Simulation summary

DFT-HSE06 gives tetragonal Ti5W4Ir [P4/mmm] (remark: without LO-TO splitting) a highest Γ-point phonon frequency of 338 cm⁻¹.
r2SCAN+D3(BJ) gives trigonal TiV2S3Se3 [P3m1] (remark: without LO-TO splitting) a highest Γ-point phonon frequency of 391 cm⁻¹.
HISS predicts that Pb4CoCuAg2N2 [I4/mmm] (remark: without LO-TO splitting) has a highest Γ-point phonon frequency of 1006 cm⁻¹.
PET-MAD-S 1.6 (machine-learned potential) gives Mo2O3 [R-3c] (+1.5% uniaxial strain along [11-20]) (remark: without LO-TO splitting) a highest Γ-point phonon frequency of 656 cm⁻¹.